First-principles data

With r2SCAN meta-GGA, we obtain for Y6Pd2Ga (Immm) an Y-4d N(E_F) per eV per Y atom of 0.78, a Pd-4d N(E_F) per eV per Pd atom of 0.10, a Ga-4s N(E_F) per eV per Ga atom of 0.029 and a Ga-4p N(E_F) per eV per Ga atom of 0.26.

With r²SCAN+rVV10, we obtain for Ca2Bi3 (#52) a Ca-3d N(E_F) per eV per Ca atom of 0.11, a Bi-6s N(E_F) per eV per Bi atom of 0.025 and a Bi-6p N(E_F) per eV per Bi atom of 0.29.

Calculations on Zr2Rh3Ir3 (#47) with r2SCAN meta-GGA yield a Zr-4d N(E_F) per eV per Zr atom of 0.43, a Rh-4d N(E_F) per eV per Rh atom of 0.56 and an Ir-5d N(E_F) per eV per Ir atom of 0.65.

With r2SCAN meta-GGA, we obtain for HoRuSi (Pnma) a Ho-5d N(E_F) per eV per Ho atom of 0.73, a Ru-4d N(E_F) per eV per Ru atom of 0.82 and a Si-3p N(E_F) per eV per Si atom of 0.50.